Simulation summary

- w-BN [P6₃mc], v_N: the study of a defect in DD-RSH-CAM (with r²SCAN's lattice and size correction) anion vacancy's donor level below the conduction-band bottom, by DD-RSH-CAM 2.60 eV, defect's acceptor level by DD-RSH-CAM, above the valence-band top 4.78 eV, defect's deepest level by DD-RSH-CAM, from the nearer band edge 2.60 eV